Calculated properties

With r2SCAN+rVV10, we obtain for C12H18O7 (P-1) an E(VB) − E(VB−1) of 0.00 eV.